| Formula | Space group | Case | Functional | Conduction band minimum below the vacuum level [eV] |
|---|---|---|---|---|
| orthorhombic KCdCl3 (potassium trichlorocadmate) | Pnma, orthorhombic | (100) slab, Cl termination above K, from the bulk band edges | HSE06 | 3.10 |